Calculated properties

| Formula | Space group | Functional | Hole effective mass parallel to the layers [m_e] | Hole density-of-states effective mass [m_e] | Effective density of states at the valence band edge at 300 K [cm^-3] | Energy offset ΔE to the next same-spin valence band [eV] | Separation of the valence-band edges of the two spin channels [eV] |
|---|---|---|---|---|---|---|---|
| NpH2F4 | P2/m | r²SCAN+rVV10 | 4.3 | 4.6 | 2.5e+20 | 0.14 | 2.75 |
| GdRhCl6 | C2 | r²SCAN+rVV10 | 4.3 | 4.4 | 2.3e+20 | 0.15 | 0.03 |
| PuO5Se | P2_1/m | r²SCAN+rVV10 | 4.2 | 3.9 | 1.9e+20 | 0.00 | 0.17 |